## TaNb2VO8 in Imm2
r²SCAN results
remark: not the ground state
magnetic moment: 4.00 μB per formula unit

## Ni2Rh2Pt in I4/mmm
r²SCAN results
magnetic moment: 0.00 μB per formula unit